DFT results

* LaRuN2 (P3121): r2SCAN cell volume V 181.3 Å³, number of formula units Z 3
* Sn24Ge7WTe32 (R3m): r2SCAN+rVV10 volume of the unit cell (hexagonal axes) 5940 Å³, number of atoms in the cell 192, volume per atom 30.94 Å³
* triclinic Cu4P4As7N (P1): PBEsol unit-cell volume 291.5 Å³, number of formula units Z 1
* awaruite (FeNi3): r2SCAN+D3 conventional cell volume 42.76 Å³, number of formula units Z 1